Au₂RhNi (P4mm)
functional: DFT (r2SCAN)
bulk resistivity times mean free path along the axis where the product is largest: 13.2 ×10⁻¹⁶ Ω m²
transport spin polarization: 49 %

CuSiO₃·H₂O dioptase
functional: revPBE
bulk modulus B: 82 GPa

Ge₃TeSe₂ (P3m1), temperature: 300
functional: hybrid DFT (HSE06)
largest principal value of the lattice thermal conductivity tensor at 300 K (HSE06, phonon BTE): 2.49 W/(m K)
mean phonon thermal conductivity κ_ph at 300 K for isotopically pure material (Boltzmann transport, HSE06): 2.06 W/(m K)
4ph share of the total scattering rate of heat-carrying phonons at 300 K (HSE06 phonon BTE): 9.2 %
mean free path above which phonons carry half of the heat at 300 K (Boltzmann transport, HSE06): 8.1 nm
κ_lat (a axis, 300 K, HSE06 BTE): 2.49 W/(m K)
b-axis lattice thermal conductivity at 300 K (HSE06, phonon BTE): 2.49 W/(m K)

UBr₂Cl₂ (C2/m)
functional: r2SCAN+rVV10
electron band mass: 8.20 m_0

TaON (I4₁md)
functional: DFT (r2SCAN)
remark: signs depend on the cell's orientation
purely electronic Pockels coefficient r13: -2.41 pm/V
purely electronic Pockels coefficient r51: -2.52 pm/V
purely electronic Pockels coefficient r33: 1.30 pm/V

NaBaTiNbO6 (Cm)
functional: hybrid DFT (HSE06)
cell volume per atom: 12.6 Å^3/atom

Zn₃Cu₂Rh₂ (R3̄m)
functional: DFT (r2SCAN)
average Bader charge of Rh: -0.55 e
average Bader charge of Cu: 0.00 e
average Bader charge of Zn: 0.37 e

Al₂Se₂S (C2/m)
functional: r2SCAN+rVV10
per-atom electron population of the occupied Al(3p) states: 1.7
per-atom electron population of the occupied Se(4p) states: 4.6
occupied Se 4p band center relative to the valence band maximum: -2.11 eV
per-atom electron population of the occupied S(3p) states: 4.7
occupied S 3p band center relative to the valence band maximum: -2.98 eV

Cd2SnSe4 (I-4)
functional: r2SCAN+rVV10
density: 5.55 g/cm³
decomposition energy ΔE_d (compound minus competing phases): 13 meV atom⁻¹
atomization energy per atom: 3.01 eV atom⁻¹

ordered ZnTe₀.₂₅Se₀.₇₅ (P4̄3m), substitutional lithium impurity at the zinc site (Li_Zn)
functional: r2SCAN+rVV10 with HSE06 band edges
remark: further charges may be stable
acceptor ionization energy (0/1-): 0.22 eV
(0/1-) thermodynamic transition level below the conduction band edge: 1.91 eV

NbRhZn (P-62m)
functional: DFT (r2SCAN)
bulk modulus B: 198 GPa

AuRbSe₃ (C2/c)
functional: r2SCAN+rVV10
cell volume per atom: 29.6 Å^3/atom

Cu₃Ir₂Hf₄ (P3̄m1)
functional: DFT (r2SCAN)
per-atom electron population of the occupied Hf(5d) states: 3.1
normalized first moment of the occupied Hf 5d projected density of states about E_F: -2.89 eV
per-atom electron population of the occupied Ir(5d) states: 8.0
normalized first moment of the occupied Ir 5d projected density of states about E_F: -3.62 eV
per-atom electron population of the occupied Cu(3d) states: 9.7
normalized first moment of the occupied Cu 3d projected density of states about E_F: -3.28 eV

Ti₂Hf₃Sc (P6̄2m)
functional: DFT (r2SCAN)
density: 8.87 g/cm³

amorphous Si87Al13 oxynitride with 22% N
functional: DFT (r2SCAN)
remark: a learned potential made the glass
static relative permittivity: 5.341

zinc-blende ZnTe, pair made of a substitutional phosphorus impurity at the tellurium site and the hydrogen interstitial (P_Te–Hᵢ)
functional: hybrid DFT (HSE06)
remark: shallow levels aren't counted
most positive stable charge state: 0 e
min. stable charge state: -2 e

PbGe(PO4)2 (C2/c), at 300 K
functional: DFT (r2SCAN)
median v_g of heat-carrying phonons along the direction of lowest κ: 1.5 km s⁻¹
κ-weighted median phonon lifetime for transport along the least conductive direction: 2.6 ps

ordered Mo₀.₅W₀.₅Ge₂ (Cmmm), at 9 GPa
functional: PET-OMat-S (machine-learned potential)
cell volume per atom: 14.6 Å^3/atom

AmOBr (P4/nmm)
functional: DFT (r2SCAN)
real part of the dielectric constant at a wavelength of 633 nm: 4.3
imaginary part of the dielectric function at 633 nm: 0.16

HgYCsSe₃ (Cmcm)
functional: r2SCAN+rVV10
per-atom electron population of the occupied Cs(5p) states: 6.0
occupied Cs 5p band center relative to the valence band maximum: -8.12 eV
per-atom electron population of the occupied Y(4d) states: 1.8
per-atom electron population of the occupied Hg(5d) states: 9.9
occupied Hg 5d band center relative to the valence band maximum: -6.71 eV
per-atom electron population of the occupied Se(4p) states: 4.9

Pt₃Ni (Cmmm)
functional: DFT (PBEsol)
λ_ep (minority spin): 0.54
transport e-ph coupling strength of minority-spin electrons: 0.58

AlB2As3 (I-4m2), at 7.5 GPa
functional: DFT (PBEsol)
minimum optical phonon frequency ω_min at the Γ point (imaginary modes negative): 87.76 cm-1

Sc7Au2S2 (Imm2)
functional: DFT (r2SCAN)
number of interstitial electrons per formula unit: 0.14

AlCr₂C MAX phase (P6₃/mmc)
functional: revPBE
ΔH_f: -0.17 eV atom⁻¹